Simulation summary

- Lu3Ge4 (Cmcm): DFT (r2SCAN) lightness in the CIE L*a*b* color space 77, a* 2, color parameter b* 1, CIE 1976 a,b chroma 2
- Ba2MgIn6 (P-3m1): DFT (r2SCAN) lightness in the CIE L*a*b* color space 84, a* -1, color parameter b* 3, CIE 1976 a,b chroma 3